CH10AlFN2O6P2 (space group Cmcm), chlorine-for-oxygen substitution (ClO), site 8g at 0.17 0.61 0.25, in equilibrium with the phases into which the crystal would decompose
functional: r2SCAN+rVV10 with HSE06 band edges
E_form (EF at midgap): 1.62 eV

Cu2HgSnTe4 (space group I-42m), Cu vacancy, in the growth that favours it most
functional: r2SCAN+rVV10 with HSE06 band edges
E_form (EF at midgap): 0.20 eV

Mg3SeS2 (space group Immm), sulfur interstitial (S_i), in the growth that favours it most
functional: r2SCAN with HSE06 band edges
E_form (EF at midgap): 2.42 eV

BaRh2Ge4S6 (space group Pbca), chlorine-for-sulfur substitution (ClS), site 8c at 0.0 0.55 0.0, in the growth that favours it most
functional: r2SCAN with HSE06 band edges
E_form (EF at midgap): 0.92 eV

indium aluminum antimonide (InAlSb2) (space group R3m), europium-for-indium substitution (EuIn), in the growth that favours it most
functional: r2SCAN+rVV10 with HSE06 band edges
remark: further charges may be stable
E_form (EF at midgap): 1.85 eV

C2H3ClCuN (space group Pnma), hydrogen monovacancy (VH), site 4c at 0.2 0.25 0.43, in equilibrium with the phases into which the crystal would decompose
functional: r2SCAN+rVV10 with HSE06 band edges
remark: further charges may be stable; The perfect crystal gains by a distortion that a defect or a carrier set off in another calculation, so it is probably unstable at 0 K, and these numbers are for the undistorted form
E_form (EF at midgap): -0.07 eV

Y2Mo3O12 (yttrium molybdate) (space group Pba2), nitrogen-for-oxygen substitution (NO), site 4c at 0.01 0.37 0.43, in the growth that favours it most
functional: r2SCAN with HSE06 band edges
E_form (EF at midgap): 3.34 eV

silver cadmium phosphide (Ag2Cd3P10) (space group R3m), oxygen-for-phosphorus substitution (OP), site 9b at 0.18 0.82 0.24, in the growth that favours it most
functional: r2SCAN with HSE06 band edges
remark: further charges may be stable
E_form (EF at midgap): 2.10 eV

Ba3S4I2 (space group C2/c), S vacancy, site 8f at 0.2 0.29 0.4, in equilibrium with the phases into which the crystal would decompose
functional: r2SCAN+rVV10 with HSE06 band edges
remark: further charges may be stable
E_form (EF at midgap): 0.92 eV

strontium gallium tantalum oxide (SrGaTaO5) (space group C2/c), promethium-for-strontium substitution (PmSr), in the growth that favours it most
functional: r2SCAN with HSE06 band edges
remark: further charges may be stable
E_form (EF at midgap): -0.73 eV

barium calcium telluride (BaCa5Te6) (space group C2/m), calcium monovacancy (VCa), site 4g at 0 0.33 0, in the growth that favours it most
functional: r2SCAN+rVV10 with HSE06 band edges
E_form (EF at midgap): 0.77 eV

full-Heusler Fe2TiSi, gallium-for-silicon substitution (GaSi), in the growth that favours it most
functional: r2SCAN with HSE06 band edges
E_form (EF at midgap): -0.03 eV

Cu2HgSnTe2Se2 (space group C2), lithium-for-mercury substitution (LiHg), in the growth that favours it most
functional: r2SCAN+rVV10 with HSE06 band edges
E_form (EF at midgap): 0.29 eV

AsSe2 (space group C2), Br on Se's site, site 4c at 0.17 0.79 0.85, in the growth that favours it most
functional: r2SCAN+rVV10 with HSE06 band edges
E_form (EF at midgap): 1.34 eV

magnesium gallium fluoride (MgGaF5) (space group C222_1), fluorine monovacancy (VF), site 8c at 0.2 0.1 1.0, in the growth that favours it most
functional: r2SCAN with HSE06 band edges
remark: further charges may be stable
E_form (EF at midgap): -0.03 eV

bismuth palladium zirconium oxide (Bi2PdZrO6) (space group C2), palladium-on-bismuth antisite defect (PdBi), in the growth that favours it most
functional: r2SCAN with HSE06 band edges
E_form (EF at midgap): 1.03 eV

smirnite (Bi2O2(TeO3)), oxygen interstitial (O_i), in the growth that favours it most
functional: r2SCAN+rVV10 with HSE06 band edges
remark: further charges may be stable
E_form (EF at midgap): 1.34 eV

La4NiO8 (space group Cmmm), O vacancy, site 4j at 0 0.31 0.5, in equilibrium with the phases into which the crystal would decompose
functional: r2SCAN with HSE06 band edges
remark: further charges may be stable; By its imaginary polar vibration the perfect crystal would distort at 0 K, and these numbers are for the undistorted form
E_form (EF at midgap): 0.60 eV

Ca3Si8P14 (space group P2_1/c), arsenic-for-phosphorus substitution (AsP), site 4e at 0.41 0.1 0.29, in the growth that favours it most
functional: r2SCAN with HSE06 band edges
E_form (EF at midgap): -0.08 eV

PNF2 (space group Cmc2_1), carbon-for-nitrogen substitution (CN), in the growth that favours it most
functional: r2SCAN+rVV10 with HSE06 band edges
E_form (EF at midgap): 2.83 eV

Na2Ga2GeO6 (space group C2/m), fluorine-for-oxygen substitution (FO), site 8j at 0.22 0.16 0.69, in the growth that favours it most
functional: r2SCAN with HSE06 band edges
remark: further charges may be stable
E_form (EF at midgap): 0.32 eV

sodium hafnium fluoride (Na5Hf2F13) (space group C2/m), fluorine monovacancy (VF), site 8j at 0.13 0.27 0.93, in the growth that favours it most
functional: r2SCAN with HSE06 band edges
remark: further charges may be stable
E_form (EF at midgap): -1.57 eV

Ag2SeF6 (space group P4_2/mnm), silver monovacancy (VAg), in the growth that favours it most
functional: r2SCAN with HSE06 band edges
remark: further charges may be stable; By its imaginary polar vibration the perfect crystal would distort at 0 K, and these numbers are for the undistorted form; Its formation energy is below zero at every Fermi level, so either the crystal takes up this defect in bulk, or a competing phase that would limit it isn't listed
E_form (EF at midgap): -1.58 eV

Ag2InAlTe4 (space group I-4), Mg on Al's site, in the growth that favours it most
functional: r2SCAN+rVV10 with HSE06 band edges
E_form (EF at midgap): 0.21 eV

calcium indium phosphide (Ca3InP3) (space group Pnma), indium-on-phosphorus antisite defect (InP), site 4c at 0.05 0.25 0.37, in the growth that favours it most
functional: r2SCAN with HSE06 band edges
E_form (EF at midgap): 1.91 eV

chalcopyrite-type CuPN2, cadmium-for-copper substitution (CdCu), in equilibrium with the phases into which the crystal would decompose
functional: r2SCAN with HSE06 band edges
remark: further charges may be stable
E_form (EF at midgap): 2.02 eV

GaS (gallium monosulfide) (space group R-3m), chlorine-for-sulfur substitution (ClS), in the growth that favours it most
functional: r2SCAN+rVV10 with HSE06 band edges
E_form (EF at midgap): 1.11 eV

Zn4B6O13 (space group I-43m), silicon-for-boron substitution (SiB), in the growth that favours it most
functional: r2SCAN with HSE06 band edges
E_form (EF at midgap): 0.11 eV

CuAu-I-type Ga2SbAs, promethium-for-gallium substitution (PmGa), in the growth that favours it most
functional: r2SCAN+rVV10 with HSE06 band edges
E_form (EF at midgap): 2.37 eV

calcium bismuth fluoride (Ca2BiF) (space group P2_1/c), calcium monovacancy (VCa), site 4e at 0.04 0.24 0.38, in the growth that favours it most
functional: r2SCAN+rVV10 with HSE06 band edges
remark: further charges may be stable
E_form (EF at midgap): 0.94 eV

Sr2NbN3 (space group C2/c), N vacancy, site 8f at 0.17 0.34 0.37, in the growth that favours it most
functional: r2SCAN with HSE06 band edges
remark: further charges may be stable
E_form (EF at midgap): 0.21 eV

terbium rhodium iodide (Tb7RhI12) (space group R-3), oxygen-for-iodine substitution (OI), site 18f at 0.05 0.18 0.84, in the growth that favours it most
functional: r2SCAN+rVV10 with HSE06 band edges
E_form (EF at midgap): 1.14 eV